First-principles data

monoclinic rubidium tungstate [C2/m] | GW (G0W0 from r2SCAN) | calculated band gap Eg 7.3 eV
tetragonal MnU2N4 [I4/mmm] | HSE | calculated band gap Eg 0.0 eV
Ba2BiSbO6 [C2/m] | GW (G0W0 from r2SCAN) | calculated band gap Eg 3.2 eV
orthorhombic W3Al5 [Pmmm], lattice parameters set to Nb3Al5 values | HSE | calculated band gap Eg 0.0 eV
monoclinic ZnMnAl4Se8 [C2] | HSE | calculated band gap Eg 3.2 eV
Ge3C [R3m] | revTPSS | calculated band gap Eg 0.0 eV
orthorhombic La3As2S [Immm] | r2SCAN+rVV10 | calculated band gap Eg 0.0 eV
hexagonal K3ScSi2O7 [P6_3/mmc] | r²SCAN | calculated band gap Eg 4.2 eV
hexagonal IrPd [P-6m2] | HSE | calculated band gap Eg 0.0 eV
orthorhombic TcPt3O6 [Cmmm], biaxially strained by +3% in the (010) plane, cell otherwise fixed | AM05 | calculated band gap Eg 0.0 eV
MnPtNi4 [Cmmm], +1.5% uniaxial strain along [100] | HSE12s | calculated band gap Eg 0.0 eV
hexagonal HfMoN2 [P6_3/mmc] | HSE | calculated band gap Eg 0.0 eV
trigonal MgCdZnO3 [P3m1], -1% (0001) biaxial strain | HSE | calculated band gap Eg 1.8 eV
orthorhombic MgAgZn [Imma] | r²SCAN | calculated band gap Eg 0.0 eV
rhombohedral Fe5Sn(PO4)6 [R3] | HSE | calculated band gap Eg 1.3 eV
monoclinic KGeF2Cl [P2_1/m], (010) surface, 8.8 Å thick layer | HISS | calculated band gap Eg 5.2 eV
tetragonal Y3Ru2Pt [P4/mmm] | r²SCAN | calculated band gap Eg 0.0 eV
Y3Mg3Pt2Au [P-62m] | r²SCAN | calculated band gap Eg 0.0 eV
cubic ZrCoBi [F-43m] | HSE | calculated band gap Eg 1.3 eV
monoclinic La2CuS4 [P2_1/c] | HSE | calculated band gap Eg 2.5 eV
monoclinic PdVTe4 [Cm] | HSE | calculated band gap Eg 0.0 eV
Y8NiPd2 [C2/m] | r²SCAN | calculated band gap Eg 0.0 eV
cubic trinickel silicide [Pm-3n] | r²SCAN | calculated band gap Eg 0.0 eV [observed: Ni3Si (Pm-3m): band gap 0 eV (metallic, no gap)]
hexagonal PdTa3S6 [P6_3/mcm] | HSE | calculated band gap Eg 0.0 eV